First-principles data

According to r²SCAN+U, GaCr(BO3)2 (R-3) (at 600 K) has a median free path (heat carriers) of 28 nm, a median speed (heat carriers) of 4.8 km/s and a median lifetime (heat carriers) of 5.3 ps. At the r2SCAN level, FeAl2 (Fddd) (at 300 K) shows a median free path (heat carriers) of 20 nm, a median speed (heat carriers) of 3.7 km/s and a median lifetime (heat carriers) of 5.0 ps. At the r2SCAN level, NaZnF3 (Pnma) (at 300 K) shows a median free path (heat carriers) of 7.3 nm, a median speed (heat carriers) of 2.6 km/s and a median lifetime (heat carriers) of 2.9 ps. At the r2SCAN level, Sn2TiO4 (No. 135) (calculated at 300 K) shows a median free path (heat carriers) of 25 nm, a median speed (heat carriers) of 2.4 km/s and a median lifetime (heat carriers) of 9.3 ps. At the r2SCAN level, RuSrO3 (No. 62) (calculated at 300 K) shows a median free path (heat carriers) of 16 nm, a median speed (heat carriers) of 3.0 km/s and a median lifetime (heat carriers) of 5.1 ps. At the r2SCAN level, Ti3O3N2 (No. 63) (calculated at 600 K) shows a median free path (heat carriers) of 21 nm, a median speed (heat carriers) of 4.3 km/s and a median lifetime (heat carriers) of 3.7 ps. According to r²SCAN+U, MnTlF4 (No. 15) (calculated at 300 K) has a median free path (heat carriers) of 1.2 nm, a median speed (heat carriers) of 1.4 km/s and a median lifetime (heat carriers) of 0.86 ps. According to r2SCAN, GaP (No. 136) (calculated at 300 K) has a median free path (heat carriers) of 540 nm, a median speed (heat carriers) of 3.1 km/s and a median lifetime (heat carriers) of 150 ps.